Formula; Space group; Functional; Vibrational free energy (50 K) [meV/atom]; Vibrational free energy (100 K) [meV/atom]; Vibrational free energy (200 K) [meV/atom]; Vibrational free energy (298 K) [meV/atom]; Vibrational free energy (600 K) [meV/atom]; Vibrational free energy (1000 K) [meV/atom]
InGaTeO6; P-31c; r2SCAN; 74; 72; 65; 51; -27; -185
γ-TiCu; P4/nmm; r2SCAN; 36; 33; 18; -8; -129; -349